MgB$_{7}$ in #74, p-type conduction by r²SCAN with spin–orbit coupling => absolute Seebeck coefficient S(T = 300 K) at doping level N = 1e+18 cm⁻³ 606 μV K⁻¹, absolute Seebeck coefficient S(T = 300 K) at doping level N = 1e+19 cm⁻³ 409 μV K⁻¹, absolute Seebeck coefficient S(T = 300 K) at doping level N = 1e+20 cm⁻³ 222 μV K⁻¹, absolute Seebeck coefficient S(T = 300 K) at doping level N = 1e+21 cm⁻³ 72 μV K⁻¹
Ba8Bi5F in I-4 by r²SCAN+rVV10 => density-of-states mass of conduction electrons 0.29 m_e, conduction-band effective DOS at room temperature 3.9e+18 per cm³, gap to the next-higher conduction band 0.38 eV, m$_{h}$* 0.61 m_e, valence band DOS mass 1.2 m_e, 300 K effective density of valence-band states N$_{V}$ 3.5e+19 per cm³
Ba3YPtRuO9 in C2/m, 99Ru Mössbauer spectrum by DFT-r2SCAN => chemical isomer shift of Ru relative to ruthenium metal 0.04 mm/s, nuclear quadrupole coupling constant of ruthenium -0.04 mm/s, V$_{zz}$(Ru) -0.56 ×10²¹ V/m², asymmetry parameter of the electric field gradient at Ru 0.48
ZnIn$_{2}$TeSe$_{3}$ in #1, point defect Mg$_{\mathrm{In}}$, Wyckoff 1a (0.49, 0.52, 0.0), at the chemical potential limit that most favors the defect by r²SCAN+rVV10 with HSE06 band edges (remark: further charges may be stable) => energy of defect formation with the Fermi level at the gap centre 0.65 eV